First-principles data

Cu2CdSiTe2S2 in Fmm2, 300 K
functional: DFT (r2SCAN)
phonon thermal conductivity along the a axis: 2.6 W/mK
b-axis lattice thermal conductivity: 2.6 W/mK
κ_lat (c axis): 1.9 W/mK

lanthanum fluoride in P-3c1, 300 K
functional: DFT (r2SCAN)
phonon thermal conductivity along the a axis: 1.4 W/mK
b-axis lattice thermal conductivity: 1.4 W/mK
κ_lat (c axis): 1.6 W/mK
experiment: thermal conductivity = 5.1 W/(m K) (hexagonal, 300 K), thermal conductivity = 5.1 W/(m K) (single crystal, along c)

Mg2InTaO6 in R3, at 300 K
functional: DFT (r2SCAN)
κL: 8.7 W/mK
isotopically pure lattice thermal conductivity: 8.7 W/mK
phonon thermal conductivity κph in grains of size 100 nm: 4.9 W/mK
lattice thermal diffusivity: 3.1 mm²/s
CV per unit volume: 2.80 MJ/(m³ K)
heat-capacity-weighted anharmonic phonon linewidth as a percentage of frequency: 1.7

Ti2Ni2AlSb in I-42d, at 600 K
functional: DFT (r2SCAN)
phonon thermal conductivity along the a axis: 6.5 W/mK
b-axis lattice thermal conductivity: 6.5 W/mK
κ_lat (c axis): 5.8 W/mK

MnPd2O6 in P-31m, 600 K
functional: r2SCAN+rVV10
κL: 44 W/mK
isotopically pure lattice thermal conductivity: 46 W/mK
phonon thermal conductivity κph in grains of size 100 nm: 27 W/mK
lattice thermal diffusivity: 13 mm²/s
CV per unit volume: 3.43 MJ/(m³ K)
heat-capacity-weighted anharmonic phonon linewidth as a percentage of frequency: 0.68

SrAl2C2 in P-3m1, 300 K
functional: DFT (r2SCAN)
phonon thermal conductivity along the a axis: 24 W/mK
b-axis lattice thermal conductivity: 24 W/mK
κ_lat (c axis): 14 W/mK

BiInS in C2/m, 600 K
functional: r2SCAN+rVV10
κL: 1.4 W/mK
isotopically pure lattice thermal conductivity: 1.4 W/mK
phonon thermal conductivity κph in grains of size 100 nm: 1.1 W/mK
lattice thermal diffusivity: 1.0 mm²/s
CV per unit volume: 1.37 MJ/(m³ K)
heat-capacity-weighted anharmonic phonon linewidth as a percentage of frequency: 3.6

orthorhombic distrontium silicide in Pnma, 300 K
functional: DFT (r2SCAN)
κL: 1.5 W/mK
isotopically pure lattice thermal conductivity: 1.5 W/mK
phonon thermal conductivity κph in grains of size 100 nm: 1.2 W/mK
lattice thermal diffusivity: 1.3 mm²/s
CV per unit volume: 1.20 MJ/(m³ K)
heat-capacity-weighted anharmonic phonon linewidth as a percentage of frequency: 2.2

aluminum nitride, 600 K
functional: DFT (r2SCAN)
κL: 130 W/mK
isotopically pure lattice thermal conductivity: 130 W/mK
phonon thermal conductivity κph in grains of size 100 nm: 64 W/mK
lattice thermal diffusivity: 37 mm²/s
CV per unit volume: 3.44 MJ/(m³ K)
heat-capacity-weighted anharmonic phonon linewidth as a percentage of frequency: 0.49

CaBi2Se4 in R-3m, 300 K
functional: r2SCAN+rVV10
κL: 2.4 W/mK
isotopically pure lattice thermal conductivity: 2.4 W/mK
phonon thermal conductivity κph in grains of size 100 nm: 1.7 W/mK
lattice thermal diffusivity: 1.7 mm²/s
CV per unit volume: 1.42 MJ/(m³ K)
heat-capacity-weighted anharmonic phonon linewidth as a percentage of frequency: 2.3

neodymium oxyhydride in P4/nmm, 600 K
functional: DFT (r2SCAN)
κL: 6.1 W/mK
isotopically pure lattice thermal conductivity: 6.2 W/mK
phonon thermal conductivity κph in grains of size 100 nm: 4.0 W/mK
lattice thermal diffusivity: 2.5 mm²/s
CV per unit volume: 2.48 MJ/(m³ K)
heat-capacity-weighted anharmonic phonon linewidth as a percentage of frequency: 4.7

NaGe2VO6 in C2/c, at 600 K
functional: r2SCAN+U
κL: 2.7 W/mK
isotopically pure lattice thermal conductivity: 2.7 W/mK
phonon thermal conductivity κph in grains of size 100 nm: 2.4 W/mK
lattice thermal diffusivity: 0.83 mm²/s
CV per unit volume: 3.26 MJ/(m³ K)
heat-capacity-weighted anharmonic phonon linewidth as a percentage of frequency: 4.9

CuNi2(PO4)2 in P21/c, 300 K
functional: r2SCAN+U
phonon thermal conductivity along the a axis: 9.6 W/mK
b-axis lattice thermal conductivity: 9.2 W/mK
κ_lat (c axis): 9.5 W/mK

BaV2O2F8 in P-1, 600 K
functional: r2SCAN+rVV10
phonon thermal conductivity along the a axis: 0.93 W/mK
b-axis lattice thermal conductivity: 1.1 W/mK
κ_lat (c axis): 0.96 W/mK

NiV(BO3)2 in P-1, at 600 K
functional: r2SCAN+U
κL: 6.7 W/mK
isotopically pure lattice thermal conductivity: 6.8 W/mK
phonon thermal conductivity κph in grains of size 100 nm: 5.6 W/mK
lattice thermal diffusivity: 1.7 mm²/s
CV per unit volume: 3.99 MJ/(m³ K)
heat-capacity-weighted anharmonic phonon linewidth as a percentage of frequency: 2.4

La2FeGeO6 in P-1, 300 K
functional: r2SCAN+U
κL: 2.5 W/mK
isotopically pure lattice thermal conductivity: 2.5 W/mK
phonon thermal conductivity κph in grains of size 100 nm: 2.2 W/mK
lattice thermal diffusivity: 0.90 mm²/s
CV per unit volume: 2.76 MJ/(m³ K)
heat-capacity-weighted anharmonic phonon linewidth as a percentage of frequency: 3.9

CsUO3Cl in P21/m, 300 K
functional: DFT (r2SCAN)
κL: 1.0 W/mK
isotopically pure lattice thermal conductivity: 1.0 W/mK
phonon thermal conductivity κph in grains of size 100 nm: 0.93 W/mK
lattice thermal diffusivity: 0.68 mm²/s
CV per unit volume: 1.52 MJ/(m³ K)
heat-capacity-weighted anharmonic phonon linewidth as a percentage of frequency: 4.9

ScOBr in Pmmn, at 300 K
functional: r2SCAN+rVV10
κL: 6.1 W/mK
isotopically pure lattice thermal conductivity: 6.1 W/mK
phonon thermal conductivity κph in grains of size 100 nm: 4.9 W/mK
lattice thermal diffusivity: 3.5 mm²/s
CV per unit volume: 1.73 MJ/(m³ K)
heat-capacity-weighted anharmonic phonon linewidth as a percentage of frequency: 2.7

La3AlVS7 in P63, 300 K
functional: DFT (r2SCAN)
κL: 2.2 W/mK
isotopically pure lattice thermal conductivity: 2.3 W/mK
phonon thermal conductivity κph in grains of size 100 nm: 1.5 W/mK
lattice thermal diffusivity: 1.4 mm²/s
CV per unit volume: 1.64 MJ/(m³ K)
heat-capacity-weighted anharmonic phonon linewidth as a percentage of frequency: 1.4

V8C7 in P4332, at 300 K
functional: DFT (r2SCAN)
remark: metallic, and in good metals electrons carry most of the heat; the lattice part leaves out scattering by electrons, so may be too high
κL: 30 W/mK
isotopically pure lattice thermal conductivity: 30 W/mK
phonon thermal conductivity κph in grains of size 100 nm: 13 W/mK
lattice thermal diffusivity: 10 mm²/s
CV per unit volume: 2.95 MJ/(m³ K)
heat-capacity-weighted anharmonic phonon linewidth as a percentage of frequency: 0.38

Cu3TaTe2S2 in Cmm2, 600 K
functional: DFT (r2SCAN)
phonon thermal conductivity along the a axis: 2.3 W/mK
b-axis lattice thermal conductivity: 2.2 W/mK
κ_lat (c axis): 1.9 W/mK

CaCu3Fe2Sb2O12 in Pn-3, 600 K
functional: r2SCAN+U
κL: 4.2 W/mK
isotopically pure lattice thermal conductivity: 4.2 W/mK
phonon thermal conductivity κph in grains of size 100 nm: 3.3 W/mK
lattice thermal diffusivity: 1.1 mm²/s
CV per unit volume: 3.64 MJ/(m³ K)
heat-capacity-weighted anharmonic phonon linewidth as a percentage of frequency: 3.8

ScSnNbO6 in P42nm, 300 K
functional: DFT (r2SCAN)
phonon thermal conductivity along the a axis: 12 W/mK
b-axis lattice thermal conductivity: 12 W/mK
κ_lat (c axis): 12 W/mK

MgBeSe2 in I-42d, at 300 K
functional: DFT (r2SCAN)
phonon thermal conductivity along the a axis: 20 W/mK
b-axis lattice thermal conductivity: 20 W/mK
κ_lat (c axis): 17 W/mK